NiPd$_{2}$ (I4/mmm, No. 139) by r²SCAN → Ni 3d PDOS per atom integrated over occupied states 8.7, occupied Ni 3d band center relative to the Fermi level -2.14 eV, Pd 4d PDOS per atom integrated over occupied states 9.3
C8H22N2O7 (P21) by r²SCAN+rVV10 → C 2p PDOS per atom integrated over occupied states 2.7, barycentre of the filled part of the C 2p band referenced to the valence band edge E$_{v}$ -4.48 eV, H 1s PDOS per atom integrated over occupied states 0.6, barycentre of the filled part of the H 1s band referenced to the valence band edge E$_{v}$ -5.41 eV, O 2p PDOS per atom integrated over occupied states 4.9, barycentre of the filled part of the O 2p band referenced to the valence band edge E$_{v}$ -3.12 eV
BaCuTaSe$_{4}$ (P2$_{1}$/m, No. 11) by r²SCAN+rVV10 → Ba 5p PDOS per atom integrated over occupied states 6.0, barycentre of the filled part of the Ba 5p band referenced to the valence band edge E$_{v}$ -14.05 eV, Cu 3d PDOS per atom integrated over occupied states 9.7, barycentre of the filled part of the Cu 3d band referenced to the valence band edge E$_{v}$ -2.58 eV, Ta 5d PDOS per atom integrated over occupied states 3.9, Se 4p PDOS per atom integrated over occupied states 4.7
SmCuGa3 (I4mm) by r²SCAN → Ga 4p PDOS per atom integrated over occupied states 2.2, occupied Ga 4p band center relative to the Fermi level -3.44 eV
Fr2Ni3Se4 (Fmmm) by r²SCAN+rVV10 → Ni 3d PDOS per atom integrated over occupied states 8.8, barycentre of the filled part of the Ni 3d band referenced to the valence band edge E$_{v}$ -1.39 eV, Se 4p PDOS per atom integrated over occupied states 4.7, barycentre of the filled part of the Se 4p band referenced to the valence band edge E$_{v}$ -3.41 eV
CaLaAgGe (F-43m, No. 216) by r²SCAN → Ge 4s PDOS per atom integrated over occupied states 1.5, occupied Ge 4s band center relative to the Fermi level -8.31 eV, Ge 4p PDOS per atom integrated over occupied states 3.4, occupied Ge 4p band center relative to the Fermi level -1.97 eV
Ba$_{3}$CaPt (P4$_{1}$, No. 76) by r²SCAN → Ba 5p PDOS per atom integrated over occupied states 6.0, occupied Ba 5p band center relative to the Fermi level -14.47 eV, Pt 5d PDOS per atom integrated over occupied states 9.5, occupied Pt 5d band center relative to the Fermi level -3.22 eV
TlBa2LaCu2O7 (Pmm2) by r²SCAN+U → La 5d PDOS per atom integrated over occupied states 1.2, barycentre of the filled part of the La 5d band referenced to the valence band edge E$_{v}$ -2.83 eV, La 4f PDOS per atom integrated over occupied states 0.3, barycentre of the filled part of the La 4f band referenced to the valence band edge E$_{v}$ -1.58 eV, Cu 3d PDOS per atom integrated over occupied states 9.2, barycentre of the filled part of the Cu 3d band referenced to the valence band edge E$_{v}$ -3.69 eV
Sr$_{2}$Rh$_{3}$PdGa$_{4}$ (P-4m2, No. 115) by r²SCAN → Rh 4d PDOS per atom integrated over occupied states 8.6, occupied Rh 4d band center relative to the Fermi level -2.35 eV, Pd 4d PDOS per atom integrated over occupied states 9.3, occupied Pd 4d band center relative to the Fermi level -3.52 eV, Ga 4s PDOS per atom integrated over occupied states 1.3, occupied Ga 4s band center relative to the Fermi level -6.69 eV
BaAgSF (P4/nmm, No. 129) by r²SCAN → Ag 4d PDOS per atom integrated over occupied states 9.9, barycentre of the filled part of the Ag 4d band referenced to the valence band edge E$_{v}$ -3.40 eV, Ba 5p PDOS per atom integrated over occupied states 6.0, barycentre of the filled part of the Ba 5p band referenced to the valence band edge E$_{v}$ -12.15 eV, S 3p PDOS per atom integrated over occupied states 5.2, barycentre of the filled part of the S 3p band referenced to the valence band edge E$_{v}$ -2.18 eV
Ba$_{3}$Zn$_{8}$Ga$_{3}$ (C2/m, No. 12) by r²SCAN → Ga 4p PDOS per atom integrated over occupied states 3.1, occupied Ga 4p band center relative to the Fermi level -2.20 eV
CoPd6Ag (P4/mmm) by r²SCAN → Co 3d PDOS per atom integrated over occupied states 7.5, occupied Co 3d band center relative to the Fermi level -2.81 eV, Pd 4d PDOS per atom integrated over occupied states 9.3, occupied Pd 4d band center relative to the Fermi level -2.54 eV, Ag 4d PDOS per atom integrated over occupied states 9.8, occupied Ag 4d band center relative to the Fermi level -4.32 eV
KTlAl$_{2}$Br$_{8}$ (R-3, No. 148) by r²SCAN+rVV10 → Br 4p PDOS per atom integrated over occupied states 5.4, barycentre of the filled part of the Br 4p band referenced to the valence band edge E$_{v}$ -1.22 eV
LaPdPt$_{2}$Si$_{2}$ (P-3m1, No. 164) by r²SCAN → La 5d PDOS per atom integrated over occupied states 2.0, occupied La 5d band center relative to the Fermi level -2.88 eV, La 4f PDOS per atom integrated over occupied states 0.2, occupied La 4f band center relative to the Fermi level -2.28 eV, Pd 4d PDOS per atom integrated over occupied states 9.3, occupied Pd 4d band center relative to the Fermi level -3.79 eV
In3WO7 (P1) by r²SCAN+U → O 2p PDOS per atom integrated over occupied states 4.9, barycentre of the filled part of the O 2p band referenced to the valence band edge E$_{v}$ -3.68 eV
Pt$_{2}$AuZn (P4/mmm, No. 123) by r²SCAN → Pt 5d PDOS per atom integrated over occupied states 9.2, occupied Pt 5d band center relative to the Fermi level -2.83 eV, Au 5d PDOS per atom integrated over occupied states 9.7, occupied Au 5d band center relative to the Fermi level -4.14 eV, Zn 3d PDOS per atom integrated over occupied states 10, occupied Zn 3d band center relative to the Fermi level -7.14 eV